Calculated properties

With BSE on r²SCAN, we obtain for monoclinic AgF<sub>4</sub>OV [P2<sub>1</sub>/c] a X-ray linear dichroism (XLD) at the fluorine K edge of 1.77 Mb and a BSE core-exciton binding energy of the first F K-edge peak of 2.8 eV.